First-principles data

At the PW91 level, rock salt zinc monoselenide shows a conventional cell volume (8 atoms) of 153.7 Å³.